First-principles data

Compound; Symmetry; Case; Theory; Remark; Result
amorphous Hf-La-O (cation ratio Hf:La = 93:7); -; -; r²SCAN+rVV10; a learned potential made the glass; density 9.20 g/cm³
Hf2Sn2PtS10; No. 164; -; r²SCAN+rVV10; -; hole mass (harmonic mean over directions) 1.761 m_e
K4IBrCl2F4; No. 38; -; GW (G₀W₀@HSE06); -; calculated band gap 5.91 eV
tin(IV) selenite (Sn(SeO3)2); No. 14; neutral O vacancy, Wyckoff position 4e at (0.08, 0.06, 0.74), O-rich limit; r²SCAN; -; "unrelaxed formation energy 3.23 eV; change of net moment 0.0 μB"
BaPd2Si2; No. 139; -; r²SCAN; -; net moment 0.00 μB per atom
ScZr2TaC4; No. 10; -; r²SCAN; -; "reflectance (450 nm) 40 %; reflectance (550 nm) 43 %; reflectance (633 nm) 46 %; reflectance (650 nm) 46 %"
ScHfGa2; P4/mmm; -; r²SCAN; -; "electrons per atom (filled shells, Ga 4p) 2.3; band centre from the Fermi level (filled shells, Ga 4p) -2.91 eV"
magnesium cobalt sulfide (MgCo2S4); No. 227; at a temperature of 600 K; r²SCAN; -; "lattice thermal conductivity 9.6 W/(m K); isotopically pure lattice thermal conductivity 9.7 W/(m K); lattice thermal conductivity in 100 nm grains 6.0 W/(m K); lattice thermal diffusivity 4.0 mm²/s; isochoric heat capacity 2.40 MJ/(m³ K); heat capacity weighted anharmonic linewidth percent of frequency 1.0"
WMnCoIr; No. 47; -; r²SCAN; -; mean interband ε2 from 800 to 2500 nm 38
ordered Zr0.5Ti0.5O2; No. 1; -; r²SCAN; signs depend on the cell's orientation; "second-harmonic coefficient (d33) -5.08 pm/V; second-harmonic coefficient (d11) -1.82 pm/V; second-harmonic coefficient (d23) 1.75 pm/V; second-harmonic coefficient (d22) 1.72 pm/V; second-harmonic coefficient (d32) 1.48 pm/V; second-harmonic coefficient (d13) 0.65 pm/V"
RbLiCd3O4; No. 8; -; HSE06; -; "calculated least direct gap 2.10 eV; calculated band gap with spin-orbit coupling 2.10 eV"
Bi2PdF8; No. 12; -; r²SCAN+rVV10; -; "bulk over shear modulus 2.21; longitudinal sound speed 3.91 km/s; transverse sound speed 2.07 km/s; mean sound speed 2.32 km/s; Debye temperature 294 K; minimum lattice thermal conductivity 0.81 W/(m K)"
Hg3Bi2I2; No. 2; -; vdW-DF3-opt2; -; energy of formation -0.23 eV per atom
Ni3S4; Fd-3m; -; r²SCAN; -; spin moment of Ni 0.56 μB
LaCuSn; No. 194; conduction electrons; r²SCAN with spin–orbit coupling; The undoped crystal's own electrons and holes change the coefficient by 10 μV/K or more up to 10²¹ per cm³ at 300 K, up to 10²¹ at 600 K and up to 10²¹ at 900 K, and the second set's often at heavier doping and lower temperature too. Those values hang on the overlap, and on giving electrons and holes the same relaxation time. r2SCAN can close a real gap. HSE06 gives these bands no gap; "Seebeck coefficient at 900 K (doping 1e+18 per cm³) -23 μV/K; Seebeck coefficient at 900 K (doping 1e+19 per cm³) -24 μV/K; Seebeck coefficient at 900 K (doping 1e+20 per cm³) -26 μV/K; Seebeck coefficient at 900 K (doping 1e+21 per cm³) -39 μV/K"
HfTiIn2; P4/mmm; -; r²SCAN; -; "field gradient Vzz (Hf) 16.5 ×10²¹ V/m²; field gradient's asymmetry (Hf) 0.07; quadrupole coupling size (Hf) 1347 MHz; highest NQR line (Hf) 289 MHz; field gradient Vzz (Ti) -2.90 ×10²¹ V/m²; field gradient's asymmetry (Ti) 0.28"